{"formula": "ordered Mg0.5Zn0.5CN2", "sg": "R-3m", "case": "1 + 1 superlattice", "xc": "DFT-r2SCAN", "mean phonon thermal conductivity κ_ph at a temperature of 300 K [W/(m·K)]": 7.131, "lattice thermal conductivity κ_⊥ (normal to c) at 300 K [W/(m·K)]": 7.280, "lattice thermal conductivity parallel to c (300 K) [W/(m·K)]": 6.835, "orientation-averaged phonon thermal conductivity at 300 K for isotopically pure material [W/(m·K)]": 7.196}
{"formula": "ordered Ge0.5Si0.5C", "sg": "P-4m2", "case": "at 2 GPa", "xc": "PET-OMAD-S (machine-learned potential)", "mean phonon thermal conductivity κ_ph at a temperature of 300 K [W/(m·K)]": 217.1, "lattice thermal conductivity κ_⊥ (normal to c) at 300 K [W/(m·K)]": 230.2, "lattice thermal conductivity parallel to c (300 K) [W/(m·K)]": 191.0, "orientation-averaged phonon thermal conductivity at 300 K for isotopically pure material [W/(m·K)]": 363.1}